Simulation summary

Mg4As2Te (P6_3/mmc, No. 194)
functional: HSE06+D3
conventional cell volume (14 atoms): 298.3 Å³